DFT results

monoclinic NpSr2Cs3O6 (C2/m) was studied in DFT-r2SCAN, where its magnetisation μ_0M equals 0.096 T.

Within DFT-r2SCAN, NiPd2Pt2 (R-3m) is found to have a magnetisation μ_0M of 0.38 T and a spin polarization P at the Fermi energy of -43 %.

Within DFT-r2SCAN, orthorhombic Ga3ZnY4 (Imm2) is found to have a magnetisation μ_0M of 0.059 T and a spin polarization P at the Fermi energy of 33 %.

monoclinic Ta2NiMg2O8 (C2/c) was studied in r2SCAN+U, where its magnetisation μ_0M equals 0.16 T.

Within DFT-r2SCAN, orthorhombic Ga7Co5Zr (Imm2) is found to have a magnetisation μ_0M of 0.43 T and a spin polarization P at the Fermi energy of -29 %.

Within DFT-r2SCAN, orthorhombic UCrLiS4 (Imma) is found to have a magnetisation μ_0M of 0.39 T and a spin polarization P at the Fermi energy of 100 %.

Within DFT-r2SCAN, monoclinic PuLiAs2 (Pm) is found to have a magnetisation μ_0M of 0.001 T and a spin polarization P at the Fermi energy of 0.0 %.

Within DFT-r2SCAN, V3MnFe2 (Cmmm) is found to have a magnetisation μ_0M of 0.27 T and a spin polarization P at the Fermi energy of 51 %.

tetragonal CoMn2CrN (P4/mmm) was studied in DFT-r2SCAN, where its magnetisation μ_0M equals 1.15 T and its spin polarization P at the Fermi energy equals -30 %.

Within DFT-r2SCAN, Ti2Ni9Cu (P4/mmm) is found to have a magnetisation μ_0M of 0.17 T and a spin polarization P at the Fermi energy of -53 %.

Within DFT-r2SCAN, monoclinic Ga2ZnSc2 (C2/m) is found to have a magnetisation μ_0M of 0.070 T and a spin polarization P at the Fermi energy of 27 %.

Within DFT-r2SCAN, monoclinic Fe2Eu2Ge2C (C2/m) is found to have a magnetisation μ_0M of 1.26 T and a spin polarization P at the Fermi energy of 56 %.

tetragonal Au2Rh2V (I4/mmm) was studied in DFT-r2SCAN, where its magnetisation μ_0M equals 0.14 T and its spin polarization P at the Fermi energy equals 24 %.

cubic Ca8N (Fm-3m) was studied in DFT-r2SCAN, where its magnetisation μ_0M equals 0.033 T and its spin polarization P at the Fermi energy equals -2 %.

monoclinic TiCr2Na3Te6 (C2/m) was studied in r2SCAN+rVV10, where its magnetisation μ_0M equals 0.26 T.

Within DFT-r2SCAN, cubic Co12U6Ge4C (Im-3m) is found to have a magnetisation μ_0M of 0.074 T and a spin polarization P at the Fermi energy of -17 %.

Within r2SCAN+rVV10, RbNp2Br7 (Cmmm) is found to have a magnetisation μ_0M of 0.26 T.

VO2(M2) was studied in r2SCAN+U, where its magnetisation μ_0M equals 0.39 T.

monoclinic Ni(NH3)4(SCN)2 (C2/m) was studied in r2SCAN+rVV10, where its magnetisation μ_0M equals 0.097 T.

Within r2SCAN+rVV10, rhombohedral PuAg3Cl6 (R-3) is found to have a magnetisation μ_0M of 0.23 T.

Within DFT-r2SCAN, tetragonal AlZrSc (P4/nmm) is found to have a magnetisation μ_0M of 0.024 T and a spin polarization P at the Fermi energy of 2 %.

monoclinic Li2CrP2O8 (Cc) was studied in r2SCAN+U, where its magnetisation μ_0M equals 0.15 T.

monoclinic EuCl4 (C2/m) was studied in r2SCAN+rVV10, where its magnetisation μ_0M equals 0.44 T and its spin polarization P at the Fermi energy equals 97 %.

Within DFT-r2SCAN, Fe4Co8Ga3Ge (R-3m) is found to have a magnetisation μ_0M of 1.35 T and a spin polarization P at the Fermi energy of 40 %.